Hf2N2O (space group #139), O_i center, in the growth limit that most favours this defect
functional: r²SCAN with HSE06 band edges
remark: further charges may be stable
formation energy (charge -1, Fermi level at VBM): 5.65 eV
formation energy (charge -2, Fermi level at VBM): 7.21 eV

MgGeP2 (space group I-42d), Ge vacancy, in the growth that favours it most
functional: r²SCAN with HSE06 band edges
remark: further charges may be stable
formation energy (charge +3, Fermi level at VBM): 1.51 eV
formation energy (charge +2, Fermi level at VBM): 1.03 eV
formation energy (charge +1, Fermi level at VBM): 1.50 eV
formation energy (charge 0, Fermi level at VBM): 2.11 eV
formation energy (charge -1, Fermi level at VBM): 4.14 eV
formation energy (charge -2, Fermi level at VBM): 5.85 eV

barium indium oxide (Ba8In8O19) (space group #8), V_Ba center, Wyckoff position 4b at (0.02, 0.36, 0.99), most favourable chemical potential limit for the defect
functional: r²SCAN with HSE06 band edges
remark: further charges may be stable
formation energy (charge 0, Fermi level at VBM): 4.42 eV
formation energy (charge -1, Fermi level at VBM): 5.96 eV
formation energy (charge -2, Fermi level at VBM): 6.87 eV

yttrium gold antimonide (Y3Au3Sb4) (space group #220), Te_Sb center, in the growth limit that most favours this defect
functional: r²SCAN with HSE06 band edges
remark: further charges may be stable
formation energy (charge +1, Fermi level at VBM): 0.12 eV
formation energy (charge 0, Fermi level at VBM): 1.08 eV

GeRb2S3 (space group #12), Cl_S center, Wyckoff 4i, x = 0.39, y = 0, z = 0.59, growth conditions giving the defect its lowest formation energy
functional: r²SCAN+rVV10 with HSE06 band edges
formation energy (charge +1, Fermi level at VBM): -0.71 eV
formation energy (charge 0, Fermi level at VBM): 1.37 eV
formation energy (charge -1, Fermi level at VBM): 3.55 eV

Sr2InNbO6 (space group P21/c), O vacancy, site 4e at 0.26 0.73 0.46, in the growth that favours it most
functional: r²SCAN with HSE06 band edges
formation energy (charge +2, Fermi level at VBM): -4.56 eV
formation energy (charge +1, Fermi level at VBM): -1.38 eV
formation energy (charge 0, Fermi level at VBM): 1.81 eV
formation energy (charge -1, Fermi level at VBM): 6.31 eV
formation energy (charge -2, Fermi level at VBM): 11.55 eV

α-PbO (space group P4/nmm), V on Pb's site, in the growth that favours it most
functional: r²SCAN+rVV10 with HSE06 band edges
remark: further charges may be stable
formation energy (charge +1, Fermi level at VBM): 1.14 eV
formation energy (charge 0, Fermi level at VBM): 2.88 eV
formation energy (charge -1, Fermi level at VBM): 5.24 eV

Ag2ZnSnS4 (space group I-4), N on S's site, in the growth that favours it most
functional: r²SCAN with HSE06 band edges
formation energy (charge +1, Fermi level at VBM): 4.37 eV
formation energy (charge 0, Fermi level at VBM): 3.50 eV
formation energy (charge -1, Fermi level at VBM): 4.21 eV

rock-salt CdS (space group #225), V_S center, in the growth limit that most favours this defect
functional: r²SCAN with HSE06 band edges
remark: further charges may be stable
formation energy (charge +2, Fermi level at VBM): -1.69 eV
formation energy (charge +1, Fermi level at VBM): -0.46 eV
formation energy (charge 0, Fermi level at VBM): 0.77 eV

triclinic CaGe2O5, Ge_i center, in the growth limit that most favours this defect
functional: r²SCAN with HSE06 band edges
remark: further charges may be stable
formation energy (charge +4, Fermi level at VBM): -5.97 eV
formation energy (charge +3, Fermi level at VBM): -3.25 eV
formation energy (charge +1, Fermi level at VBM): 2.45 eV
formation energy (charge 0, Fermi level at VBM): 5.92 eV

thallium tantalum sulfide (TlTaS3) (space group #62), V_S center, 4c site at fractional coordinates (0.25, 0.25, 0.79), growth optimized for forming this defect
functional: r²SCAN with HSE06 band edges
remark: further charges may be stable
formation energy (charge +2, Fermi level at VBM): -1.13 eV
formation energy (charge +1, Fermi level at VBM): -0.05 eV
formation energy (charge 0, Fermi level at VBM): 1.04 eV

alpha-CdP2, O_P center, 4a position (0.01, 0.73, 0.15), optimal growth conditions for forming this defect
functional: r²SCAN with HSE06 band edges
formation energy (charge +1, Fermi level at VBM): 1.37 eV
formation energy (charge 0, Fermi level at VBM): 2.38 eV
formation energy (charge -1, Fermi level at VBM): 3.40 eV

NbS3-I (space group #2), As_S center, Wyckoff 2i, x = 0.04, y = 0.13, z = 0.84, growth conditions giving the defect its lowest formation energy
functional: r²SCAN+rVV10 with HSE06 band edges
formation energy (charge +1, Fermi level at VBM): 0.24 eV
formation energy (charge 0, Fermi level at VBM): 0.82 eV
formation energy (charge -1, Fermi level at VBM): 1.80 eV

gallium aluminum nitride (GaAlN2) (space group #26), Al_i center, in the growth limit that most favours this defect
functional: r²SCAN with HSE06 band edges
remark: further charges may be stable
formation energy (charge +3, Fermi level at VBM): -0.07 eV

yttrium scandium oxide (YScO3) (space group #73), N_O center, 16f (0.12, 0.11, 0.16), growth conditions giving the lowest defect formation energy
functional: r²SCAN with HSE06 band edges
formation energy (charge +3, Fermi level at VBM): -2.30 eV
formation energy (charge +2, Fermi level at VBM): -1.17 eV
formation energy (charge 0, Fermi level at VBM): 2.15 eV
formation energy (charge -1, Fermi level at VBM): 4.57 eV

barium platinum phosphide (BaPt2P3) (space group #14), Ge_P center, Wyckoff position 4e (0.28, 0.62, 0.58), at the chemical potential limit most favorable to the defect
functional: r²SCAN with HSE06 band edges
remark: further charges may be stable
formation energy (charge +1, Fermi level at VBM): 0.35 eV
formation energy (charge -1, Fermi level at VBM): 0.95 eV

lithium barium rhenium nitride (LiBa2ReN4) (space group #11), V_Re center, in the growth limit that most favours this defect
functional: r²SCAN with HSE06 band edges
formation energy (charge +3, Fermi level at VBM): -1.94 eV
formation energy (charge 0, Fermi level at VBM): 3.37 eV

aluminum nitride (AlN) (space group #136), Al_i center, in the growth limit that most favours this defect
functional: r²SCAN with HSE06 band edges
formation energy (charge -3, Fermi level at VBM): 24.41 eV

SrMg2N2 (space group P-3m1), Mg on Sr's site, in the growth that favours it most
functional: r²SCAN with HSE06 band edges
formation energy (charge +2, Fermi level at VBM): 2.20 eV
formation energy (charge 0, Fermi level at VBM): 1.31 eV
formation energy (charge -1, Fermi level at VBM): 4.68 eV

SrCrO4 (space group I41/a), Cr vacancy, in the growth that favours it most
functional: r²SCAN with HSE06 band edges
formation energy (charge +3, Fermi level at VBM): 0.34 eV
formation energy (charge +2, Fermi level at VBM): 0.95 eV
formation energy (charge +1, Fermi level at VBM): 2.02 eV
formation energy (charge 0, Fermi level at VBM): 5.06 eV
formation energy (charge -1, Fermi level at VBM): 8.49 eV
formation energy (charge -2, Fermi level at VBM): 12.24 eV

enargite-type Cu3S4Sb, S_i center, in the growth limit that most favours this defect
functional: r²SCAN with HSE06 band edges
remark: further charges may be stable
formation energy (charge 0, Fermi level at VBM): 1.48 eV

Ag2AlBSe4 (space group I-4), Si on Al's site, in the growth that favours it most
functional: r²SCAN with HSE06 band edges
formation energy (charge +1, Fermi level at VBM): 0.16 eV
formation energy (charge 0, Fermi level at VBM): 2.14 eV
formation energy (charge -1, Fermi level at VBM): 3.62 eV
formation energy (charge -2, Fermi level at VBM): 6.59 eV
formation energy (charge -3, Fermi level at VBM): 9.02 eV

NaCl-type BaS, K_Ba center, in the growth limit that most favours this defect
functional: r²SCAN+rVV10 with HSE06 band edges
remark: further charges may be stable
formation energy (charge +1, Fermi level at VBM): 1.24 eV
formation energy (charge 0, Fermi level at VBM): 1.11 eV
formation energy (charge -1, Fermi level at VBM): 1.59 eV

xenotime YPO4 (space group I41/amd), F on O's site, in the growth that favours it most
functional: r²SCAN with HSE06 band edges
formation energy (charge +1, Fermi level at VBM): -2.47 eV
formation energy (charge 0, Fermi level at VBM): 2.57 eV
formation energy (charge -1, Fermi level at VBM): 7.01 eV

barium gallium oxide (BaGa4O7) (space group #31), Si_Ga center, Wyckoff position 4b at (0.12, 0.68, 0.5), most favourable chemical potential limit for the defect
functional: r²SCAN with HSE06 band edges
formation energy (charge +1, Fermi level at VBM): -3.59 eV
formation energy (charge 0, Fermi level at VBM): 0.96 eV
formation energy (charge -1, Fermi level at VBM): 5.97 eV

AlCuSTe (space group #9), Cu_Al center, in the growth limit that most favours this defect
functional: r²SCAN with HSE06 band edges
remark: further charges may be stable
formation energy (charge -2, Fermi level at VBM): 2.86 eV
formation energy (charge -3, Fermi level at VBM): 5.89 eV

CaMg2As2 (space group P-3m1), interstitial Ca, in the growth that favours it most
functional: r²SCAN with HSE06 band edges
remark: further charges may be stable
formation energy (charge +2, Fermi level at VBM): -0.47 eV
formation energy (charge +1, Fermi level at VBM): 1.33 eV
formation energy (charge 0, Fermi level at VBM): 3.21 eV

SbAs3Se6 (space group P21/m), Sn on As's site, site 2e at 0.91 0.25 0.15, in the growth that favours it most
functional: r²SCAN+rVV10 with HSE06 band edges
formation energy (charge +1, Fermi level at VBM): 0.66 eV
formation energy (charge 0, Fermi level at VBM): 0.58 eV
formation energy (charge -1, Fermi level at VBM): 0.70 eV

silver manganese oxide (AgMnO4) (space group #14), O_i center, chemical potentials set by the host's decomposition products
functional: r²SCAN with HSE06 band edges
formation energy (charge +2, Fermi level at VBM): 1.80 eV
formation energy (charge +1, Fermi level at VBM): 0.94 eV
formation energy (charge 0, Fermi level at VBM): 1.54 eV
formation energy (charge -1, Fermi level at VBM): 2.80 eV

calcium copper sulfide (CaCu2S2) (space group #164), Cu_i center, in the growth limit that most favours this defect
functional: r²SCAN with HSE06 band edges
formation energy (charge +1, Fermi level at VBM): 0.58 eV
formation energy (charge 0, Fermi level at VBM): 2.84 eV
formation energy (charge -1, Fermi level at VBM): 5.24 eV

SSc2Se2 (space group #12), V_Se center, in the growth limit that most favours this defect
functional: r²SCAN with HSE06 band edges
remark: further charges may be stable
formation energy (charge +2, Fermi level at VBM): -0.26 eV
formation energy (charge +1, Fermi level at VBM): 1.22 eV
formation energy (charge 0, Fermi level at VBM): 2.73 eV

CaMg2N2 (space group P-3m1), Al on Mg's site, in the growth that favours it most
functional: r²SCAN with HSE06 band edges
formation energy (charge +1, Fermi level at VBM): -1.75 eV
formation energy (charge 0, Fermi level at VBM): 1.49 eV